DFT results

YRhSb2 in P4/nmm; r2SCAN; distance to the convex hull 100 meV atom⁻¹; cohesion energy 4.53 eV atom⁻¹; Fermi-level density of states 0.54 per eV per atom; bare electronic specific heat coefficient γ 5.04 mJ/(mol K²); D_calc 7.85 g/cm³; SOC-corrected formation energy -0.861 eV atom⁻¹
rhombohedral Ag4Sb3Se8 in R-3m, No. 166; r2SCAN+rVV10; distance to the convex hull 74 meV atom⁻¹; cohesion energy 2.97 eV atom⁻¹; Fermi-level density of states 0.61 per eV per atom; bare electronic specific heat coefficient γ 21.6 mJ/(mol K²); D_calc 6.31 g/cm³; SOC-corrected formation energy -0.123 eV atom⁻¹
monoclinic FeAs2O7 in C2, No. 5; r2SCAN+U; distance to the convex hull 119 meV atom⁻¹; Fermi-level density of states 0.17 per eV per atom; bare electronic specific heat coefficient γ 4.1 mJ/(mol K²); D_calc 4.31 g/cm³
hexagonal Ti2MnSi3 in P6_3/mmc, No. 194; r2SCAN; distance to the convex hull 88 meV atom⁻¹; cohesion energy 5.00 eV atom⁻¹; Fermi-level density of states 0.60 per eV per atom; bare electronic specific heat coefficient γ 8.46 mJ/(mol K²); D_calc 4.98 g/cm³